First-principles data

| Compound | Space group | Case | Theory | Result |
|---|---|---|---|---|
| MgCd2RuO6 | P21/c | 99Ru Mössbauer spectrum | DFT-r2SCAN | Ru isomer shift δ (vs. Ru metal) 0.29 mm/s; Ru quadrupole coupling constant 0.15 mm/s; ruthenium electric field gradient (V_zz) 1.88 ×10²¹ V/m²; quadrupole asymmetry parameter for ruthenium 0.20 |
| Ir₅RuCr₆ | Immm | 99Ru Mössbauer parameters | DFT-r2SCAN | Ru isomer shift δ (vs. Ru metal) 0.02 mm/s; Ru quadrupole coupling constant 0.19 mm/s; ruthenium electric field gradient (V_zz) 2.52 ×10²¹ V/m²; quadrupole asymmetry parameter for ruthenium 0.07 |
| Pt₃Rh₂Ru | P2₁/m | 99Ru Mössbauer parameters | DFT-r2SCAN | Ru isomer shift δ (vs. Ru metal) -0.26 mm/s; Ru quadrupole coupling constant 0.16 mm/s; ruthenium electric field gradient (V_zz) 2.06 ×10²¹ V/m²; quadrupole asymmetry parameter for ruthenium 0.41 |
| AuRuY₂ | Fm-3m | 99Ru Mössbauer parameters | DFT-r2SCAN | Ru isomer shift δ (vs. Ru metal) -0.01 mm/s; Ru quadrupole coupling constant 0.00 mm/s |
| Ru₂NbY₂ | Immm | 99Ru Mössbauer parameters | DFT-r2SCAN | Ru isomer shift δ (vs. Ru metal) 0.23 mm/s; Ru quadrupole coupling constant 0.62 mm/s; ruthenium electric field gradient (V_zz) 7.98 ×10²¹ V/m²; quadrupole asymmetry parameter for ruthenium 0.35 |
| Ga₃RhRu₂ | P4/mmm | 99Ru Mössbauer parameters | DFT-r2SCAN | Ru isomer shift δ (vs. Ru metal) -0.60 mm/s; Ru quadrupole coupling constant 0.07 mm/s; ruthenium electric field gradient (V_zz) 0.85 ×10²¹ V/m²; quadrupole asymmetry parameter for ruthenium 0.00 |
| Ru₂K₄H₇P₄O₁₈ | P2₁/c | 99Ru Mössbauer parameters | DFT-r2SCAN | Ru isomer shift δ (vs. Ru metal) -0.47 mm/s; Ru quadrupole coupling constant 0.15 mm/s; ruthenium electric field gradient (V_zz) 1.92 ×10²¹ V/m²; quadrupole asymmetry parameter for ruthenium 0.11 |
| ZrRuSb | F-43m | 99Ru Mössbauer spectrum | DFT-r2SCAN | Ru isomer shift δ (vs. Ru metal) -0.27 mm/s; Ru quadrupole coupling constant 0.00 mm/s |
| Sn₃Ru₂NiMg₃ | P-62m | 99Ru Mössbauer parameters | DFT-r2SCAN | Ru isomer shift δ (vs. Ru metal) -0.65 mm/s; Ru quadrupole coupling constant 0.45 mm/s; ruthenium electric field gradient (V_zz) 5.77 ×10²¹ V/m²; quadrupole asymmetry parameter for ruthenium 0.00 |
| Ga₄RuY | P2₁/m | 99Ru Mössbauer parameters | DFT-r2SCAN | Ru isomer shift δ (vs. Ru metal) -0.39 mm/s; Ru quadrupole coupling constant 0.35 mm/s; ruthenium electric field gradient (V_zz) 4.54 ×10²¹ V/m²; quadrupole asymmetry parameter for ruthenium 0.98 |
| RuCo₆Cr₅ | Cmmm | 99Ru Mössbauer parameters | DFT-r2SCAN | Ru isomer shift δ (vs. Ru metal) 0.08 mm/s; Ru quadrupole coupling constant 0.04 mm/s; ruthenium electric field gradient (V_zz) 0.52 ×10²¹ V/m²; quadrupole asymmetry parameter for ruthenium 0.55 |
| PtRuMn₆ | P4/mmm | 99Ru Mössbauer parameters | DFT-r2SCAN | Ru isomer shift δ (vs. Ru metal) -0.13 mm/s; Ru quadrupole coupling constant 0.03 mm/s; ruthenium electric field gradient (V_zz) 0.37 ×10²¹ V/m²; quadrupole asymmetry parameter for ruthenium 0.46 |
| RuAcNaH₆ | P3m1 | 99Ru Mössbauer parameters | DFT-r2SCAN | Ru isomer shift δ (vs. Ru metal) -0.22 mm/s; Ru quadrupole coupling constant -0.15 mm/s; ruthenium electric field gradient (V_zz) -1.95 ×10²¹ V/m²; quadrupole asymmetry parameter for ruthenium 0.00 |
| AlRuMnV | P4mm | 99Ru Mössbauer parameters | DFT-r2SCAN | Ru isomer shift δ (vs. Ru metal) -0.19 mm/s; Ru quadrupole coupling constant -0.30 mm/s; ruthenium electric field gradient (V_zz) -3.93 ×10²¹ V/m²; quadrupole asymmetry parameter for ruthenium 0.00 |
| CuRuLa | Imma | 99Ru Mössbauer parameters | DFT-r2SCAN | Ru isomer shift δ (vs. Ru metal) -0.05 mm/s; Ru quadrupole coupling constant -0.41 mm/s; ruthenium electric field gradient (V_zz) -5.32 ×10²¹ V/m²; quadrupole asymmetry parameter for ruthenium 0.37 |
| RuMg₂RaH₈ | P4₂/mmc | 99Ru Mössbauer parameters | DFT-r2SCAN | Ru isomer shift δ (vs. Ru metal) -0.19 mm/s; Ru quadrupole coupling constant -0.62 mm/s; ruthenium electric field gradient (V_zz) -8.04 ×10²¹ V/m²; quadrupole asymmetry parameter for ruthenium 0.00 |